First-principles data

NaMgCl3 (space group Pnma) by DD-RSH-CAM → calculated excess of the least direct gap over the band gap by DD-RSH-CAM 0.00 eV
(10-10)-oriented La3AgSnS7 surface (space group #173), terminated by S over S and La, from the bulk band edges by HSE06 → surface electron affinity 3.36 eV
Ba4TeSe3 (space group #229) by MS-PBEl → hole mass (harmonic mean over directions) 0.351 m_e
InVO4 (space group #63), substitutional Mg impurity at the In site by r2SCAN with HSE06 band edges → unpaired electrons (charge +1) 0.00, unpaired electrons (charge 0) 1, unpaired electrons (charge -1) 0.00
a-In21.8Sn8.5Si6.7O63 by r2SCAN (remark: a learned potential made the glass) → static dielectric constant 13.378
InGa7As8 (space group #216) by r2SCAN (remark: without LO-TO splitting) → highest zone-center phonon 258 cm⁻¹
ZnCo3Fe8O16 (space group #115), neutral O vacancy by r2SCAN+U → change of the net moment by a vacancy -2 μB
LaRhGa2 (space group P21/m) by r2SCAN → interband ε2 (3 eV) 13, interband ε2 (5 eV) 8.3
Sr3La4O9 (space group #9) by r2SCAN → electrons per atom (filled shells, La 5d) 1.2, band centre from the valence band top (filled shells, La 5d) -1.76 eV, electrons per atom (filled shells, La 4f) 0.2, band centre from the valence band top (filled shells, La 4f) -0.98 eV, electrons per atom (filled shells, O 2p) 5.0, band centre from the valence band top (filled shells, O 2p) -1.20 eV
LaEuIr2B2N2 (space group #99) by r2SCAN → sizes of spin moments (with spin-orbit coupling, Eu) 6.40 μB, net spin moment (with spin-orbit coupling) 6.59 μB per formula unit
Pd7SnSb2 (space group I4/mmm) by r2SCAN → formation energy -0.44 eV per atom
HoInSe2 (space group #166) by r2SCAN+rVV10 → electron density of states mass 3.0 m_e, effective density of conduction states at 300 K 1.3e+20 per cm³, distance to the next conduction band 0.00 eV, hole mass 0.23 m_e, hole density of states mass 0.26 m_e, effective density of valence states at 300 K 3.3e+18 per cm³
YNi2Al2 (space group #139) by r2SCAN → volume 16.1 Å³ per atom
La3PTe2 (space group #71) by r2SCAN+rVV10 → states at Fermi level with spin-orbit coupling 0.48 per eV per atom
C5H4O2N4 (space group P-1) by r2SCAN+rVV10 → formation energy -0.33 eV per atom
CaZn2Ti2O7 (space group #44) by r2SCAN → elastic constant (C44) 54.8 GPa, elastic constant (C55) 43.4 GPa, elastic constant (C66) 69.0 GPa
(0001)-oriented Ba2ZnTeO6 surface (space group #166), terminated by half a layer of Zn over Ba, from the bulk band edges by r2SCAN → surface electron affinity 2.14 eV
wurtzite AlN, C–Li defect pair (C_N–Li_Al) by PBE0 (remark: C_N–Li_Al(+2) has rearranged away from the named sites; C_N–Li_Al can rearrange into a lower defect) → transition level above valence band (+2/-1) 2.17 eV
TiFe2Zn (space group P4/mmm) by r2SCAN → field gradient Vzz (Zn) 0.31 ×10²¹ V/m², field gradient's asymmetry (Zn) 0.00, quadrupole coupling size (Zn) 0.902 MHz, highest NQR line (Zn) 0.271 MHz
Rb3Tl3ZnF8 (space group #166) by r2SCAN shifted to the HSE06 gap → refractive index at 589 nm (across c) 1.69, refractive index at 589 nm (along c) 1.68
Mg2MnSnO6 (space group R3), at 300 K by r2SCAN+U → frequency below which heat is carried (50%) 83 cm-1, frequency below which heat is carried (90%) 198 cm-1
Bi3TaO7 (space group #2) by an optimally tuned hybrid (PBE-based, with a spin-orbit correction) → calculated excess of the least direct gap over the band gap, by the optimally tuned hybrid 0.08 eV
LiSiBO4 (space group #82) by r2SCAN → quadrupole coupling size (O) 5.39 MHz, highest NQR line (O) 1.55 MHz
gurimite (Ba3V2O8), (0001)-plane biaxial strain: -1.5% by PBEsol → lowest optical phonon at the zone centre (negative if imaginary) 39.01 cm⁻¹, mean electronic relative permittivity 4.077, long-wavelength refractive index (mean over directions) 2.019, birefringence (extraordinary less ordinary index) 0.010